When Ba(BrO3)2 in Fdd2 is calculated with r²SCAN, the mh* along a is 4.4 m₀, the hole effective mass along the c axis is 13 m₀ and the m*h,b is 16 m₀.